First-principles data

[HSE] Sr2InIrO6 (space group P21/c), (010) surface, ending in O over O, from the bulk band edges: valence band maximum below the vacuum level = 5.85 eV